Simulation summary

Compound, Symmetry, Functional, Modulus of rigidity [GPa], E-modulus [GPa], Poisson coefficient, D_calc [g cm⁻³], Bulk modulus −V(∂P/∂V) [GPa], Universal elastic anisotropy index
Y2Pd12Si7, P-3, DFT-r2SCAN, 61.9, 165, 0.33, 8.39, 163, 0.54